DFT results

ruthenium germanide Ru2Ge (Pnma) by r²SCAN → formation energy -0.08 eV per atom
HfTi3C3N (R3m) by LDA (remark: doubtful: it includes the strain energy of another functional's geometry) → formation energy -1.35 eV per atom
calcium nickel antimonide CaNi6Sb4 (P-6m2) by r²SCAN → formation energy -0.25 eV per atom
thorium protactinium carbide ThPa3C4 (P4/mmm) by r²SCAN+rVV10 → formation energy -0.50 eV per atom